CsNaTiF6 [Pbcm, orthorhombic] by r2SCAN shifted to the HSE06 gap => n_∞ 1.50, optical permittivity ε_opt 2.24, n(589 nm) 1.51, optical birefringence (λ → ∞) 0.019, optical anisotropy Δn (589 nm) 0.021, reciprocal dispersive power 57
chalcopyrite NaPN2 [I-42d] by full matrix elements in PBEsol, on HSE06's bands => μ_p (full-matrix-element calculation) 5 cm²/Vs
NaLiRhO3 [C2/m, monoclinic] by HSE06 => calculated minimum direct band gap 1.20 eV
Sc4N2S3 [C2/m, monoclinic] by r2SCAN => mean Sc on-site force constant 194 N/m, mean N on-site force constant 226 N/m, mean S on-site force constant 123 N/m
V2ZnAl [P4/mmm, tetragonal] by r2SCAN (remark: The state that began with all its spins parallel has lost its moments, and lies 133 meV per spin above this order in r2SCAN, which is far less than parallel spins do in the model. So its spins don't follow the model, and none of these values can be relied on) => average vanadium spin moment with its induced spin polarisation included 1.71 μB
MgZr2N [R-3m, rhombohedral] by r2SCAN => shear modulus G 42 GPa, modulus of elasticity 109 GPa
Ca(SCN)2 [C2/c, monoclinic], N-on-S antisite (N_S) by r2SCAN with HSE06 band edges => E_ZPL (electron capture, initial charge 0) 3.19 eV, E_rel (e⁻ capture at q = 0) 1.02 eV, average phonon energy for electron capture in charge state 0 35 meV, Huang–Rhys factor S (lower bound, electron capture, q = 0) 28.9, PL peak position for radiative electron capture by the 0 charge state 2.17 eV
CrNi3P4 [Pm] by r2SCAN => ρλ product along the least favorable axis 36.4 ×10⁻¹⁶ Ω m²
Sr4P2O [Cmce, orthorhombic] by r2SCAN+rVV10 => conduction-band effective mass 0.36 m0
YMg5Pd [Cmcm, orthorhombic] by r2SCAN => spectral extent of optical hyperbolicity 0.00 eV, average interband ε₂ between 800 and 2500 nm 62
ZrAg5 [C2/m, monoclinic], Li substituting for Ag (Li_Ag) (next to 12 Ag), on 1 of 30 sublattice sites by HSE06 => energy of substitution -0.63 eV
chalcopyrite ZnGeP2 by RPBE (remark: the highest polar mode's) => long-wavelength transverse optical (TO) phonon frequency 364 cm^-1
Ca2Bi2O5 [P2_1/c, monoclinic], neutral Bi-site vacancy (V_Bi), Bi-rich regime by r2SCAN => defect formation enthalpy ΔH_f 4.07 eV
CsNaCeBr6 [P-31c, trigonal] by r2SCAN+rVV10 => abs(C_Q) for Br 64.2 MHz, highest ν_NQR(Br) 32.4 MHz
NiGaSi2O6 [R3], R3 order with 100% unlike pairs by vdW-DF2 => calculated electronic band gap 0.00 eV
Co3Sn2S2 [R-3m, rhombohedral] by HSE06+D3 => Debye temperature θ_D 389 K
ZrO2 [P4_2/nmc, tetragonal] by HSE06 => calculated minimum direct band gap 5.80 eV, calculated band-gap energy (incl. SOC) 5.71 eV [expt.: band gap 5.8 eV (tetragonal); ZrO2 (tetragonal, P42/nmc): smallest direct gap 5.87 eV (film, nanostructure, 5 nm layers in Al2O3 nanolaminate, Al2O3 absorption subtracted, optical transmission and reflection)]
NdTiTe3 [Cmcm, orthorhombic] by r2SCAN+rVV10 (remark: 4f moments left out) => maximum magnetic moment on an individual atom 0.85 μB, saturation magnetic polarisation J_s 0.00 T, ferromagnetic stabilization energy relative to the lowest competing magnetic order -4 meV per magnetic atom
Y3Mg2Au3Zn [Amm2, orthorhombic] by r2SCAN => ε_2^inter(0.5 eV) 72, ε_2^inter(0.75 eV) 48, ε_2^inter(1 eV) 29, ε_2^inter(1.25 eV) 23, ε_2^inter(1.5 eV) 17, ε_2^inter(2 eV) 20
Li3CrV4O8 [C2/m] by r2SCAN+U => conduction-band effective mass 0.63 m0
AuTlBr4 [C2/m], -0.75% biaxial strain in the (010) plane by rVV10 => wavenumber of the lowest-lying optical phonon at the Brillouin zone centre (negative if imaginary) 36.13 cm^-1
KF4 [P4/mbm, tetragonal] by r2SCAN => V_zz at the K nucleus -0.85 ×10²¹ V/m², EFG asymmetry parameter η at the K site 0.80, abs(C_Q) for K 1.25 MHz, highest ν_NQR(K) 0.686 MHz
Co2CrIn Heusler alloy by r2SCAN+SOC => μ_orb of Co (spins ∥ [1 −1 0]) 0.052 μB
TiAs2 [P6_422, hexagonal] by PBEsol (remark: without LO-TO splitting) => ω_max(Γ) 253 cm^-1
Cu8In [I4/mmm, tetragonal], (211) surface plane by r2SCAN => electron work function 4.39 eV
LaMoNAs [P4/nmm] by HSE06 => average volume per atom 17.6 Å3/atom
orthorhombic Cu2MnGeS4, neutral Ge-site vacancy (V_Ge), pure-element reservoirs, 32-atom supercell by r2SCAN => defect formation enthalpy ΔH_f 2.95 eV
antiperovskite MgCo3C [Pm-3m, cubic] by r2SCAN => Co 3d orbital occupancy per atom 7.8, occupied Co 3d band center relative to the Fermi level -2.14 eV, C 2p orbital occupancy per atom 3.6, occupied C 2p band center relative to the Fermi level -5.76 eV
W2MoVTe8 [P3m1, trigonal] by HSE06 => max. atomic spin moment m_s 1.432 μB
NaLi2Ru6O12 [P-6, hexagonal], (11-20) surface plane, outermost layer NaLi (out of NaLi2), subsurface O by r2SCAN => electron work function 3.87 eV
Fm-3m Pt(100) on top of Fd-3m NdMg2(100) by r2SCAN+rVV10 => work of separation W_sep 4.45 J/m2, shortest interfacial contact distance 2.57 angstrom, contact potential difference 2.77 eV
NiV3O8 [C2, monoclinic] by r2SCAN+U (remark: without LO-TO splitting) => ω_max(Γ) 985 cm^-1